DFT results

[r2SCAN] Ti5Mn4Pt [P4/mmm]: plasma frequency ω_p = 3.15 eV, Fermi-surface rms average of v_F = 3.36 ×10⁵ m/s, λ × ρ_0 = 18.2 ×10⁻¹⁶ Ω m², lowest plasma frequency ω_p = 1.57 eV, ω_p,max = 3.70 eV, ρ_0λ along the best axis = 13.3 ×10⁻¹⁶ Ω m²
[r2SCAN] PdAg12Au3 [P4/mmm, #123]: plasma frequency ω_p = 6.93 eV, Fermi-surface rms average of v_F = 11.2 ×10⁵ m/s, λ × ρ_0 = 12.3 ×10⁻¹⁶ Ω m², lowest plasma frequency ω_p = 6.92 eV, ω_p,max = 6.95 eV, ρ_0λ along the best axis = 12.2 ×10⁻¹⁶ Ω m²
[r2SCAN] Mg6GaBi [Amm2, #38]: plasma frequency ω_p = 5.65 eV, Fermi-surface rms average of v_F = 9.37 ×10⁵ m/s, λ × ρ_0 = 15.3 ×10⁻¹⁶ Ω m², lowest plasma frequency ω_p = 5.17 eV, ω_p,max = 5.90 eV, ρ_0λ along the best axis = 14.2 ×10⁻¹⁶ Ω m²
[r2SCAN] Pd8SnAs2 [P-1, #2]: plasma frequency ω_p = 3.64 eV, Fermi-surface rms average of v_F = 4.79 ×10⁵ m/s, λ × ρ_0 = 19.1 ×10⁻¹⁶ Ω m², lowest plasma frequency ω_p = 3.03 eV, ω_p,max = 4.06 eV, ρ_0λ along the best axis = 16.6 ×10⁻¹⁶ Ω m²
[r2SCAN] Mo3Cr3Si2 [R32, #155]: plasma frequency ω_p = 4.62 eV, Fermi-surface rms average of v_F = 4.49 ×10⁵ m/s, λ × ρ_0 = 10.5 ×10⁻¹⁶ Ω m², lowest plasma frequency ω_p = 4.61 eV, ω_p,max = 4.62 eV, ρ_0λ along the best axis = 10.5 ×10⁻¹⁶ Ω m²
[r2SCAN] NiCu5 [Cm, #8]: plasma frequency ω_p = 6.53 eV, Fermi-surface rms average of v_F = 6.38 ×10⁵ m/s, λ × ρ_0 = 7.77 ×10⁻¹⁶ Ω m², lowest plasma frequency ω_p = 6.38 eV, ω_p,max = 6.71 eV, ρ_0λ along the best axis = 6.60 ×10⁻¹⁶ Ω m²
[r2SCAN] Mg3TaRh4 [Pmmm, #47]: plasma frequency ω_p = 3.85 eV, Fermi-surface rms average of v_F = 4.97 ×10⁵ m/s, λ × ρ_0 = 17.9 ×10⁻¹⁶ Ω m², lowest plasma frequency ω_p = 3.40 eV, ω_p,max = 4.13 eV, ρ_0λ along the best axis = 15.7 ×10⁻¹⁶ Ω m²
[r2SCAN] Ni21Ge2B6 [Fm-3m, #225]: plasma frequency ω_p = 2.98 eV, Fermi-surface rms average of v_F = 2.50 ×10⁵ m/s, λ × ρ_0 = 15.4 ×10⁻¹⁶ Ω m², transport spin polarisation = 9 %